Simulation summary

monoclinic CdAs₂ (cadmium diarsenide) in No. 14 / PET-OMAD-S (machine-learned potential) / cell volume V 649.5 Å³ / number of formula units Z 8
trigonal Cd₂Ti₄N₃ (cadmium titanium nitride) in No. 164 / r2SCAN meta-GGA / volume of the unit cell 114.6 Å³ / number of formula units Z 1